{"compound": "L21 Cu2HfAl", "method": "the RPA on the volume (on r2SCAN's orbitals)", "volume by the RPA [Å³ per atom]": 14.71}